First-principles data

Calculations on zinc metagermanate in No. 2 with HSE06 yield a computed direct band gap of 4.150 eV.